Computed values

Ca$_{2}$Ge$_{7}$O$_{16}$ (space group P$\bar{4}$b2) by DFT-r2SCAN -> Ca RMS displacement per axis at 0 K 0.049 Å, Ge RMS displacement per axis at 0 K 0.035 Å, O RMS displacement per axis at 0 K 0.055 Å
Ca$_{2}$CoZrO$_{6}$ (space group P2$_{1}$/c) by r²SCAN+U -> Ca RMS displacement per axis at 0 K 0.049 Å, Co RMS displacement per axis at 0 K 0.032 Å, Zr RMS displacement per axis at 0 K 0.032 Å, O RMS displacement per axis at 0 K 0.056 Å
LaAgGeTe3 (space group P21/m) by r²SCAN+rVV10 -> Ag RMS displacement per axis at 0 K 0.047 Å, La RMS displacement per axis at 0 K 0.039 Å, Ge RMS displacement per axis at 0 K 0.054 Å, Te RMS displacement per axis at 0 K 0.040 Å
GaP$_{3}$O$_{9}$ (space group P2$_{1}$/c) by DFT-r2SCAN -> Ga RMS displacement per axis at 0 K 0.037 Å, P RMS displacement per axis at 0 K 0.041 Å, O RMS displacement per axis at 0 K 0.060 Å
BaZnTe2O7 (space group Ama2) by DFT-r2SCAN -> Ba RMS displacement per axis at 0 K 0.038 Å, Zn RMS displacement per axis at 0 K 0.041 Å, Te RMS displacement per axis at 0 K 0.031 Å, O RMS displacement per axis at 0 K 0.058 Å
Nd3RuO7 (space group Amm2) by DFT-r2SCAN -> Nd RMS displacement per axis at 0 K 0.034 Å, Ru RMS displacement per axis at 0 K 0.031 Å, O RMS displacement per axis at 0 K 0.059 Å
AgCrF$_{4}$ (space group P2$_{1}$/c) by r²SCAN+U -> Ag RMS displacement per axis at 0 K 0.064 Å, Cr RMS displacement per axis at 0 K 0.039 Å, F RMS displacement per axis at 0 K 0.065 Å
MnSnTeO$_{6}$ (space group P321) by r²SCAN+U -> Mn RMS displacement per axis at 0 K 0.043 Å, Sn RMS displacement per axis at 0 K 0.030 Å, Te RMS displacement per axis at 0 K 0.028 Å, O RMS displacement per axis at 0 K 0.054 Å
Cu$_{2}$MgSiS$_{4}$ (space group I$\bar{4}$2m) by DFT-r2SCAN -> Cu RMS displacement per axis at 0 K 0.053 Å, Mg RMS displacement per axis at 0 K 0.061 Å, Si RMS displacement per axis at 0 K 0.047 Å, S RMS displacement per axis at 0 K 0.050 Å
perovskite NaMgH$_{3}$ by DFT-r2SCAN -> Na RMS displacement per axis at 0 K 0.075 Å, Mg RMS displacement per axis at 0 K 0.058 Å, H RMS displacement per axis at 0 K 0.149 Å
SrGa$_{2}$P$_{2}$ (space group R$\bar{3}$m) by DFT-r2SCAN -> Sr RMS displacement per axis at 0 K 0.042 Å, Ga RMS displacement per axis at 0 K 0.043 Å, P RMS displacement per axis at 0 K 0.049 Å
Ba2FeSbS5 (space group Pnma) by r²SCAN+rVV10 -> Ba RMS displacement per axis at 0 K 0.041 Å, Fe RMS displacement per axis at 0 K 0.046 Å, Sb RMS displacement per axis at 0 K 0.042 Å, S RMS displacement per axis at 0 K 0.056 Å